Simulation summary

| compound | symmetry | case | method | remark | result |
|---|---|---|---|---|---|
| Y4NiAl | P21/m, No. 11 | - | DFT-r2SCAN | - | plasma frequency 2.08 eV; rms Fermi velocity 2.31 ×10⁵ m/s; resistivity times mean free path 28.6 ×10⁻¹⁶ Ω m²; lowest plasma frequency 1.78 eV; highest plasma frequency 2.36 eV; resistivity times mean free path along best axis 22.9 ×10⁻¹⁶ Ω m² |
| Ba2SrGe | Cmcm, No. 63 | - | r2SCAN+rVV10 | - | exfoliation energy 49.8 meV/Å²; exfoliation energy 301 meV/atom; layer states at Fermi level 0.98 per eV per atom; layer work function 2.67 eV; layer net moment 0.57 μB per formula unit |
| CaB2S3O13 | P21/m, No. 11 | mobile electrons | r2SCAN + spin-orbit coupling | - | Seebeck coefficient at 300 K (doping 1e+18 per cm³) -433 μV/K; Seebeck coefficient at 300 K (doping 1e+19 per cm³) -240 μV/K; Seebeck coefficient at 300 K (doping 1e+20 per cm³) -81 μV/K |
| Sc4CuGa3 | R-3m, No. 166 | - | DFT-r2SCAN | - | field gradient Vzz (Cu) 0.23 ×10²¹ V/m²; field gradient's asymmetry (Cu) 0.00; quadrupole coupling size (Cu) 1.24 MHz; highest NQR line (Cu) 0.619 MHz |
| Sb2As5P5 | Pc, No. 7 | SL with (m, n) = (2, 2) | PET-OMAD-S (machine-learned potential) | - | shear modulus (Hill average) 22.52 GPa; Young's modulus (Hill average) 54.78 GPa; Poisson's ratio (Hill average) 0.216; longitudinal speed of sound in a polycrystal 3.523 km/s; transverse speed of sound in a polycrystal 2.120 km/s; elastic Debye temperature 251.6 K |
| Ge8Bi2AsP3 | Pm, No. 6 | - | DFT (LDA) | - | density of states within about 0.4 eV of the Fermi level 0.371 states/eV per atom |
| K2MgH4(001) (I4/mmm) on Ge(100) (Fd-3m) | - | - | r2SCAN+rVV10 | - | shortest distance across 1.84 Å; interface dipole -4.07 eV |
| Chevrel-phase YMo6S8 | R-3 | double counting: fixed, kelvin: 600 | PBEsol+DMFT at 600 K with a fixed double counting | - | magnetic ions' share of the states at the poorer edge of the gap by DMFT, taken as 0 if there is no gap or a wide band sets it 0.00 % |
| YPd6In | P4/mmm | - | DFT-r2SCAN | - | shear modulus 46.1 GPa; Young's modulus 125 GPa; Poisson ratio 0.36; density 10.5 g/cm³; hydrostatic bulk modulus 147 GPa; universal anisotropy index 1.6 |
| Sc3Ru2Al(101) surface | P4/mmm, No. 123 | 6.1 Å thick layer | DFT-r2SCAN | - | mean distance to the nearest neighbour 2.595 Å; distance between the film's outermost nuclei 4.947 Å; shortest distance between two atoms 2.549 Å |
| Ba2SiTe4 | P21/m, No. 11 | - | DFT-HSE06 | - | electronic permittivity 6.29; refractive index 2.51; birefringence 0.081; reflectance below the gap 0.185; electronic polarisability 39.5 Å³ per formula unit |
| Sc6BiAs2Te3 | C2/m, No. 12 | - | DFT-r2SCAN | - | interband ε2 (0.5 eV) 42; interband ε2 (0.75 eV) 15; interband ε2 (1 eV) 8.8; interband ε2 (1.25 eV) 9.4; interband ε2 (1.5 eV) 9.8; interband ε2 (2 eV) 8.4 |
| Sc5As4S | I4/m, No. 87 | - | DFT-r2SCAN | - | unscreened plasma energy of free electrons 3.53 eV; lowest plasmon 0.90 eV; width of clear window above plasmon 0.00 eV; sunlight absorbed by an opaque piece 60 %; daylight through a 10 nm film 36 %; width of hyperbolic range 0.00 eV |
| PbPt on an amorphous HfSiO4 substrate | - | - | r2SCAN with HSE06 band edges | a learned potential made the glass; doubtful | hole barrier 4.399 eV |
| Ba3Ga2Al3 | P63/mmc, No. 194 | - | DFT-r2SCAN | - | field gradient Vzz (Ga) -3.34 ×10²¹ V/m²; field gradient's asymmetry (Ga) 0.00; quadrupole coupling size (Ga) 13.8 MHz; highest NQR line (Ga) 6.90 MHz; field gradient Vzz (Al) 0.89 ×10²¹ V/m²; field gradient's asymmetry (Al) 0.24 |
| Hf2Ti2Fe3Ir | P4mm, No. 99 | SL with (m, n) = (2, 2) | DFT-r2SCAN | doubtful | density of states within about 0.4 eV of the Fermi level 0.593 states/eV per atom; spin polarisation near the Fermi level 7.48 %; largest spin moment on one atom 1.659 μB; orbital moment of the most magnetic element 0.026 μB |